{"formula": "W3Os on amorphous ZrO2", "xc": "r2SCAN with HSE06 band edges", "remark": "a learned potential made the glass; doubtful", "hole Schottky barrier [eV]": 3.743}
{"formula": "a-Al0.6Si0.4O1.03N0.44 in contact with GaN", "xc": "r2SCAN with hybrid band edges", "remark": "a learned potential made the glass", "VBO (GaN − Al0.6Si0.4O1.03N0.44) [eV]": 0.623}
{"formula": "Ir3Y on amorphous HfO2", "xc": "r2SCAN with HSE06 band edges", "remark": "a learned potential made the glass; doubtful", "hole Schottky barrier [eV]": 3.885}
{"formula": "NiZr electrode on a-ZrO2", "xc": "r2SCAN with HSE06 band edges", "remark": "a learned potential made the glass; doubtful", "hole Schottky barrier [eV]": 4.211}
{"formula": "amorphous Ga0.6Lu0.4O1.5 on 4H-SiC", "xc": "r2SCAN with hybrid band edges", "remark": "a learned potential made the glass", "VBO (4H-SiC − Ga0.6Lu0.4O1.5) [eV]": 2.205}
{"formula": "amorphous TaYO4 on GaN", "xc": "r2SCAN with hybrid band edges", "remark": "a learned potential made the glass", "VBO (GaN − TaYO4) [eV]": 1.15}
{"formula": "Ti3W electrode on a-HfO2", "xc": "r2SCAN with HSE06 band edges", "remark": "a learned potential made the glass; doubtful", "hole Schottky barrier [eV]": 4.281}
{"formula": "a-Al0.5B0.5O0.91N0.39 in contact with GaN", "xc": "r2SCAN with hybrid band edges", "remark": "a learned potential made the glass", "VBO (GaN − Al0.5B0.5O0.91N0.39) [eV]": 0.308}
{"formula": "Sb3Al electrode on a-Al2O3", "xc": "r2SCAN with HSE06 band edges", "remark": "a learned potential made the glass; doubtful", "hole Schottky barrier [eV]": 4.065}
{"formula": "FeHf electrode on a-ZrO2", "xc": "r2SCAN with HSE06 band edges", "remark": "a learned potential made the glass; doubtful", "hole Schottky barrier [eV]": 4.15}
{"formula": "crystalline Zr3MoN4 electrode on a-ZrO2, with 2 interfacial O atoms per nm²", "xc": "r2SCAN with HSE06 band edges", "remark": "a learned potential made the glass; doubtful", "hole Schottky barrier [eV]": 3.855}
{"formula": "largely disordered AlHf on amorphous HfO2 with 4.5 O/nm² between them", "xc": "r2SCAN with HSE06 band edges", "remark": "a learned potential made the glass; doubtful", "hole Schottky barrier [eV]": 4.505}
{"formula": "a-Si0.6Ti0.4O2 in contact with GaN", "xc": "r2SCAN with hybrid band edges", "remark": "a learned potential made the glass", "VBO (GaN − Si0.6Ti0.4O2) [eV]": 1.855}
{"formula": "Pb3La on amorphous Al2O3", "xc": "r2SCAN with HSE06 band edges", "remark": "a learned potential made the glass; doubtful", "hole Schottky barrier [eV]": 4.648}
{"formula": "largely disordered CuZr electrode on a-HfO2, with 2 interfacial O atoms per nm²", "xc": "r2SCAN with HSE06 band edges", "remark": "a learned potential made the glass; doubtful", "hole Schottky barrier [eV]": 4.347}
{"formula": "a-Al0.7Zr0.3O1.2N0.3 in contact with 4H-SiC", "xc": "r2SCAN with hybrid band edges", "remark": "a learned potential made the glass", "VBO (4H-SiC − Al0.7Zr0.3O1.2N0.3) [eV]": 1.445}
{"formula": "a-Hf0.7Sm0.3O1.85 in contact with GaN", "xc": "r2SCAN with hybrid band edges", "remark": "a learned potential made the glass; 4f levels left out", "VBO (GaN − Hf0.7Sm0.3O1.85) [eV]": 0.938}